Calculated properties

Formula, Symmetry, Method, Result, observed
Zr2AlAs, "Amm2, orthorhombic", r2SCAN, shear modulus 74.5 GPa; modulus of elasticity in tension 187 GPa; Poisson ratio (ν) 0.26; ρ 6.25 g cm⁻³; bulk modulus B 127 GPa; elastic anisotropy (universal index) 0.87, -
BaMnB2O5, "P2_1/c, monoclinic", r2SCAN+U, shear modulus 34.2 GPa; modulus of elasticity in tension 89.3 GPa; Poisson ratio (ν) 0.31; ρ 4.17 g cm⁻³; bulk modulus B 73.8 GPa; elastic anisotropy (universal index) 0.55, -
CaSO3 (calcium sulphite), "P2_1/m, monoclinic", r2SCAN, shear modulus 33.9 GPa; modulus of elasticity in tension 87.9 GPa; Poisson ratio (ν) 0.30; ρ 3.18 g cm⁻³; bulk modulus B 68.7 GPa; elastic anisotropy (universal index) 1.9, -
delafossite CuScO2, R-3m, r2SCAN, shear modulus 49.4 GPa; modulus of elasticity in tension 134 GPa; Poisson ratio (ν) 0.35; ρ 4.59 g cm⁻³; bulk modulus B 143 GPa; elastic anisotropy (universal index) 3.1, -
Al31BN32, "P-43m, cubic", r2SCAN, shear modulus 134 GPa; modulus of elasticity in tension 333 GPa, -
LaRhS3, "Pnma, orthorhombic", r2SCAN, shear modulus 46.3 GPa; modulus of elasticity in tension 120 GPa; Poisson ratio (ν) 0.30; ρ 5.73 g cm⁻³; bulk modulus B 98.4 GPa; elastic anisotropy (universal index) 0.80, -
KLiBeF4, "P6_3, hexagonal", r2SCAN, shear modulus 18.4 GPa; modulus of elasticity in tension 47.6 GPa; Poisson ratio (ν) 0.29; ρ 2.32 g cm⁻³; bulk modulus B 37.8 GPa; elastic anisotropy (universal index) 0.32, -
Y2Ru3Cu, "R-3m, rhombohedral", r2SCAN, shear modulus 32.6 GPa; modulus of elasticity in tension 91.0 GPa; Poisson ratio (ν) 0.40; ρ 8.70 g cm⁻³; bulk modulus B 146 GPa; elastic anisotropy (universal index) 2.4, -
BaLaCuZnSi2, P3m1, r2SCAN, shear modulus 39 GPa; modulus of elasticity in tension 96 GPa, -
LaAl2B28, "P1, triclinic", r2SCAN, shear modulus 205 GPa; modulus of elasticity in tension 456 GPa; Poisson ratio (ν) 0.11; ρ 3.25 g cm⁻³; bulk modulus B 194 GPa; elastic anisotropy (universal index) 0.06, -
CuCo4GaS8, "F-43m, cubic", r2SCAN, shear modulus 65.6 GPa; modulus of elasticity in tension 166 GPa; Poisson ratio (ν) 0.27; ρ 4.79 g cm⁻³; bulk modulus B 120 GPa; elastic anisotropy (universal index) 0.12, -
Sb7Te, "R3m, rhombohedral", r2SCAN+D4, shear modulus 12 GPa; modulus of elasticity in tension 34 GPa, -
Y5Pt2In4, Pbam, r2SCAN, shear modulus 40 GPa; modulus of elasticity in tension 103 GPa, -
LaAu5In, "I-4m2, tetragonal", r2SCAN, shear modulus 26.8 GPa; modulus of elasticity in tension 74.5 GPa; Poisson ratio (ν) 0.39; ρ 14.3 g cm⁻³; bulk modulus B 113 GPa; elastic anisotropy (universal index) 0.78, -
Sr2IrO5, "P2_1/c, monoclinic", r2SCAN, shear modulus 51 GPa; modulus of elasticity in tension 130 GPa, -
In2TaNb2S6, "R32, rhombohedral", r2SCAN+rVV10, shear modulus 30.0 GPa; modulus of elasticity in tension 71.2 GPa; Poisson ratio (ν) 0.19; ρ 5.52 g cm⁻³; bulk modulus B 25.2 GPa; elastic anisotropy (universal index) 3.8, -
CoAlO3, "R3c, rhombohedral", r2SCAN+U, shear modulus 167 GPa; modulus of elasticity in tension 414 GPa, -
Cr6CN2, "P-31m, trigonal", r2SCAN, shear modulus 131 GPa; modulus of elasticity in tension 312 GPa; Poisson ratio (ν) 0.20; ρ 6.27 g cm⁻³; bulk modulus B 171 GPa; elastic anisotropy (universal index) 0.07, -
XeF2 (xenon(II) fluoride), "I4/mmm, tetragonal", r2SCAN+rVV10, shear modulus 10.6 GPa; modulus of elasticity in tension 26.4 GPa; Poisson ratio (ν) 0.25; ρ 4.65 g cm⁻³; bulk modulus B 16.6 GPa; elastic anisotropy (universal index) 0.90, "density = 4.32 g/cm³ (tetragonal, calculated from crystal structure), bulk modulus = 9.8 GPa (solid, 298 K)"
SiTeS, "P2_1/c, monoclinic", r2SCAN, shear modulus 5 GPa; modulus of elasticity in tension 12 GPa, -
Nd3FeO6, "Cmc2_1, orthorhombic", r2SCAN+U, shear modulus 55 GPa; modulus of elasticity in tension 146 GPa, -
Fe4ZnSi3, "Im-3m, cubic", PBEsol, shear modulus 139 GPa; modulus of elasticity in tension 352 GPa, -
LaMg3P3, "P6_3/mmc, hexagonal", r2SCAN, shear modulus 39.7 GPa; modulus of elasticity in tension 98.7 GPa; Poisson ratio (ν) 0.24; ρ 3.07 g cm⁻³; bulk modulus B 64.2 GPa; elastic anisotropy (universal index) 0.06, -
CaZn, "Pnma, orthorhombic", r2SCAN, shear modulus 12.9 GPa; modulus of elasticity in tension 34.4 GPa; Poisson ratio (ν) 0.33; ρ 3.33 g cm⁻³; bulk modulus B 32.6 GPa; elastic anisotropy (universal index) 2.3, "CaZn (CrB type, Cmcm): density = 3.23 g/cm³ (X-ray density, X-ray diffraction)"
BaSrMg2Si2, "P4mm, tetragonal", r2SCAN, shear modulus 28.8 GPa; modulus of elasticity in tension 69.9 GPa; Poisson ratio (ν) 0.21; ρ 3.35 g cm⁻³; bulk modulus B 39.9 GPa; elastic anisotropy (universal index) 0.43, -
Li4Be3(PO4)3Cl, P-43n, r2SCAN, shear modulus 47.3 GPa; modulus of elasticity in tension 117 GPa; Poisson ratio (ν) 0.23; ρ 2.42 g cm⁻³; bulk modulus B 73.1 GPa; elastic anisotropy (universal index) 0.17, -
Ba4Lu6O13, "Iba2, orthorhombic", r2SCAN, shear modulus 56.4 GPa; modulus of elasticity in tension 144 GPa; Poisson ratio (ν) 0.28; ρ 7.88 g cm⁻³; bulk modulus B 107 GPa; elastic anisotropy (universal index) 0.04, -
Zr6CuGa2, "P-62m, hexagonal", r2SCAN, shear modulus 51.6 GPa; modulus of elasticity in tension 134 GPa; Poisson ratio (ν) 0.30; ρ 6.85 g cm⁻³; bulk modulus B 112 GPa; elastic anisotropy (universal index) 0.05, -
C6H18N2O6S2Zn, "C2/c, monoclinic", r2SCAN+rVV10, shear modulus 8.2 GPa; modulus of elasticity in tension 21.7 GPa; Poisson ratio (ν) 0.32; ρ 1.75 g cm⁻³; bulk modulus B 16.4 GPa; elastic anisotropy (universal index) 2.3, -
Ba4ScIr3O12, "R-3m, rhombohedral", r2SCAN, shear modulus 37.7 GPa; modulus of elasticity in tension 103 GPa; Poisson ratio (ν) 0.37; ρ 8.09 g cm⁻³; bulk modulus B 127 GPa, -
TaV3Cr2B4, "I4/m, tetragonal", r2SCAN, shear modulus 220.4 GPa; modulus of elasticity in tension 518 GPa, -
CaZnIn2, "Cmcm, orthorhombic", r2SCAN, shear modulus 21.5 GPa; modulus of elasticity in tension 56.3 GPa; Poisson ratio (ν) 0.31; ρ 5.89 g cm⁻³; bulk modulus B 48.1 GPa; elastic anisotropy (universal index) 1.9, -